First-principles data

Formula, Symmetry, System, Method, Remark, Result, experiment
hexagonal lanthanum copper silicide (LaCuSi), P6_3/mmc, -, r²SCAN+SOC, "The undoped crystal's own electrons and holes change the coefficient by 10 μV/K or more up to 10²¹ per cm³ at 300 K, up to 10²¹ at 600 K and up to 10²¹ at 900 K, and the second set's often at heavier doping and lower temperature too. Those values, of which some even have their sign reversed, hang on the overlap, and on giving electrons and holes the same relaxation time. r2SCAN can close a real gap. HSE06 gives these bands no gap", σ/τ at zero doping and T = 300 K 110 ×10¹⁸ per Ω m s; σ/τ at zero doping and T = 600 K 110 ×10¹⁸ per Ω m s; σ/τ at zero doping and T = 900 K 120 ×10¹⁸ per Ω m s, -
Y4NiPd3, Pm, -, r2SCAN, -, density of states at the Fermi energy 0.68 per eV per atom, -
alpha-magnesium, -, "neutral Mg vacancy, Mg-rich conditions", r2SCAN, -, E_form 0.96 eV, Mg (P63/mmc): vacancy formation energy 0.89 eV (single-vacancy assignment uncertain)
KGdMnTe3, Cmcm, -, r²SCAN+rVV10, -, "b-axis hole mass mh,b 0.82 mₑ; hole effective mass along the a axis 1.7 mₑ; c-axis hole mass mh,c 3.8 mₑ", -
cubic NbRhCuGa intermetallic, F-43m, -, HSE06, -, theoretical band-gap energy 0.51 eV, -
orthorhombic strontium scandium aluminum sulfide (Sr2ScAlS5), Cmc2_1, conduction electrons, r²SCAN+SOC, -, thermopower S with 1e+18 carriers/cm³ at 600 K -567 uV/K; thermopower S with 1e+19 carriers/cm³ at 600 K -370 uV/K; thermopower S with 1e+20 carriers/cm³ at 600 K -183 uV/K; thermopower S with 1e+21 carriers/cm³ at 600 K -37 uV/K, -
monoclinic silver gold oxide (AgAuO2), P2_1/c, "Ni-on-Ag substitution, chemical potentials set by the host's decomposition products", r²SCAN with HSE06 band edges, -, "E_f(q = +1, EF = E_VBM) 1.39 eV; E_f(q = 0, EF = E_VBM) 2.36 eV; E_f(q = -1, EF = E_VBM) 4.45 eV", -
amorphous Ge50Se31Te19, -, -, r²SCAN+rVV10, a learned potential made the glass, harmonic lattice specific heat CV at 100 K 0.216 J g⁻¹ K⁻¹; harmonic lattice specific heat CV at 150 K 0.252 J g⁻¹ K⁻¹; harmonic lattice specific heat CV at 200 K 0.268 J g⁻¹ K⁻¹; harmonic lattice specific heat CV at 250 K 0.277 J g⁻¹ K⁻¹; harmonic lattice specific heat CV at room temperature 0.281 J g⁻¹ K⁻¹; harmonic lattice specific heat CV at 400 K 0.286 J g⁻¹ K⁻¹, -